Task: estimate the HSE06, on the structure from r²SCAN+U, of the electrons alone, at long wavelengths result for ZnFe2Sb2O8(OH)2 (P21/c).
Answer: n_HSE06 1.967 and birefringence Δn calculated with HSE06 0.045